Calculated properties

| Compound | Space group | Functional | Result |
|---|---|---|---|
| AgCoF3 | Pm-3m | r2SCAN+U | cell volume per atom 13 Å^3/atom |
| In₃Al₂GaP₃As₃ | Cm, no. 8 | PET-OMAD-S (machine-learned potential) | E_form -0.3 eV/atom |